Computed values

alpha-Al2O3 (R-3c), complex formed by Ca on the Al site and Ca on the Al site (CaAl–CaAl) | HSE06 hybrid DFT (remark: the host may rearrange around Ca_Al–Ca_Al(+1)) | binding energy of the complex (Ca(Al)^0 + Ca(Al)^+1 -> (Ca(Al)–Ca(Al))^+1, positive if bound) 1.01 eV
monoclinic HfO2 (P21/c), N on O's site next to interstitial F | HSE06 hybrid DFT (remark: N_O–F_i(+3) can rearrange into a lower defect; the host may rearrange around N_O–F_i(+3); N_O–F_i can rearrange into a lower defect; F_i can rearrange into a lower defect) | binding energy of the complex (N(O)^+4 + F(i)^-1 -> (N(O)–F(i))^+3, positive if bound) 2.33 eV
HfZrO4 (Pc), Ga on Hf's site next to W on Hf's site, an ordered alloy | PBE0 (remark: a level of Ga_Hf–W_Hf may be missing) | binding energy of the complex (Ga(Hf)^0 + W(Hf)^+2 -> (Ga(Hf)–W(Hf))^+2, positive if bound) 0.39 eV | binding energy of the complex (Ga(Hf)^-1 + W(Hf)^+2 -> (Ga(Hf)–W(Hf))^+1, positive if bound) 0.69 eV | binding energy of the complex (Ga(Hf)^-1 + W(Hf)^+1 -> (Ga(Hf)–W(Hf))^0, positive if bound) 0.42 eV | binding energy of the complex (Ga(Hf)^-1 + W(Hf)^0 -> (Ga(Hf)–W(Hf))^-1, positive if bound) 0.05 eV | binding energy of the complex (Ga(Hf)^-1 + W(Hf)^-1 -> (Ga(Hf)–W(Hf))^-2, positive if bound) 0.00 eV
bixbyite In2O3 (Ia-3), C on O's site next to Ti on In's site | HSE06 hybrid DFT (remark: the host may rearrange around C_O–Ti_In(+5); C_O–Ti_In(+5) may not be converged; the host may rearrange around C_O(+4)) | binding energy of the complex (C(O)^+4 + Ti(In)^+1 -> (C(O)–Ti(In))^+5, positive if bound) -0.64 eV
diamond-cubic Ge (Fd-3m), Bi on Ge's site next to C on Ge's site | r2SCAN meta-GGA | binding energy of the complex (Bi(Ge)^+1 + C(Ge)^0 -> (Bi(Ge)–C(Ge))^+1, positive if bound) 0.10 eV
wurtzite BeO, complex formed by an interstitial H atom and an interstitial H atom (H(i)–H(i)) | HSE06 hybrid DFT | binding energy of the complex (p-type limit, E_F = E_v, positive if bound) -0.53 eV | binding energy of the complex (E_F = E_v + E_g/2, positive if bound) 1.08 eV | binding energy of the complex (n-type limit, E_F = E_c, positive if bound) -0.30 eV | binding energy of the complex (neutral pair from neutral constituents, positive if bound) 3.98 eV
beta-Ga2O3 (C2/m), complex formed by Zn on the Ga site and Fe on the Ga site (ZnGa–FeGa) | PBE0 | binding energy of the complex (Fe(Ga)^+1 + Zn(Ga)^+1 -> (Fe(Ga)–Zn(Ga))^+2, positive if bound) 0.01 eV | binding energy of the complex (Fe(Ga)^0 + Zn(Ga)^+1 -> (Fe(Ga)–Zn(Ga))^+1, positive if bound) 0.32 eV | binding energy of the complex (Fe(Ga)^0 + Zn(Ga)^0 -> (Fe(Ga)–Zn(Ga))^0, positive if bound) 0.33 eV | binding energy of the complex (Fe(Ga)^0 + Zn(Ga)^-1 -> (Fe(Ga)–Zn(Ga))^-1, positive if bound) 0.03 eV
rutile SnO2 (P42/mnm), vacancy of O next to a vacancy of O | HSE06 hybrid DFT | binding energy of the complex (V(O)^+1 + V(O)^+1 -> (V(O)–V(O))^+2, positive if bound) 1.60 eV
2H-MoS2 (P6_3/mmc), complex formed by Re on the Mo site and C on the S site (ReMo–CS) | HSE06 hybrid DFT (remark: the donor level of Re_Mo is probably too deep) | binding energy of the complex (p-type limit, E_F = E_v, positive if bound) 0.19 eV | binding energy of the complex (E_F = E_v + E_g/2, positive if bound) 0.71 eV | binding energy of the complex (n-type limit, E_F = E_c, positive if bound) 0.78 eV | binding energy of the complex (neutral pair from neutral constituents, positive if bound) 1.08 eV
Si2N2O (Cmc21), vacancy of O next to a vacancy of O | HSE06 hybrid DFT | binding energy of the complex (V(O)^0 + V(O)^+2 -> (V(O)–V(O))^+2, positive if bound) 0.05 eV | binding energy of the complex (V(O)^0 + V(O)^0 -> (V(O)–V(O))^0, positive if bound) 0.13 eV | binding energy of the complex (V(O)^-1 + V(O)^0 -> (V(O)–V(O))^-1, positive if bound) 0.67 eV | binding energy of the complex (V(O)^-1 + V(O)^-1 -> (V(O)–V(O))^-2, positive if bound) 0.49 eV
O4SiZr (I4_1/amd), complex formed by La on the Zr site and F on the O site (LaZr–FO) | HSE06 hybrid DFT | binding energy of the complex (F(O)^+1 + La(Zr)^0 -> (F(O)–La(Zr))^+1, positive if bound) 0.35 eV | binding energy of the complex (F(O)^+1 + La(Zr)^-1 -> (F(O)–La(Zr))^0, positive if bound) 0.59 eV
OZn, complex formed by an interstitial H atom and a Zn vacancy (H(i)–V(Zn)) | r2SCAN meta-GGA | binding energy of the complex (V(Zn)^-1 + H(i)^+1 -> (V(Zn)–H(i))^0, positive if bound) 2.25 eV | binding energy of the complex (V(Zn)^-2 + H(i)^+1 -> (V(Zn)–H(i))^-1, positive if bound) 2.63 eV